DFT results

r²SCAN predicts that Hf$_{2}$SrBaO$_{6}$ in I-42m has a volumetric mass density of 7.96 g/cm³.
r2SCAN+rVV10 gives Cu$_{2}$CaF$_{12}$ in P-4m2 a volumetric mass density of 3.34 g/cm³.
r²SCAN gives Pr2Co3Ge5 in Ibam a volumetric mass density of 7.97 g/cm³.
r2SCAN+rVV10 predicts that Ir$_{2}$Sb$_{3}$O$_{6}$ in P2$_{1}$/c (spin-restricted) has a volumetric mass density of 10.07 g/cm³, a cohesive energy (E$_{coh}$) of 4.75 eV atom⁻¹ and a DOS at the Fermi level of 0.14 per eV per atom.